First-principles data

Task: estimate the r2SCAN result for orthorhombic SrPt2Al5 (Immm).
Answer: CIE L* 77, CIELAB red-green coordinate a* 3, b* value -2 and CIELAB chroma C* 4